Simulation summary

Li3NbSe3Te in R3m
functional: DFT-PBEsol
unit cell volume (hexagonal axes): 739.2 Å³
number of formula units Z: 3
volume per atom: 30.80 Å³

Ba8SrMg4H in I4/m, no. 87
functional: DFT-r2SCAN
unit cell volume: 1267 Å³
number of formula units Z: 2
volume per atom: 45.24 Å³

CaLa3As4 in Pm-3m, no. 221
functional: r²SCAN+rVV10
unit cell volume (8 atoms): 230.9 Å³

NaAlPo2 in I4/mcm
functional: DFT-r2SCAN
unit cell volume (16 atoms): 507.6 Å³

CuCd3 in Pm-3m, no. 221
functional: DFT-PBEsol
unit cell volume: 71.17 Å³
number of atoms in the cell: 4
volume per atom: 17.79 Å³

Mo2TiSi3 in Amm2, no. 38
functional: MS1
unit cell volume: 171.0 Å³
number of formula units Z: 2

HgSnBi2 in Pmmn, no. 59
functional: r²SCAN+rVV10
unit cell volume (Z = 2): 232.5 Å³

Zr4CN in C2/m, no. 12
functional: DFT-r2SCAN
unit cell volume: 202.0 Å³
number of atoms in the cell: 12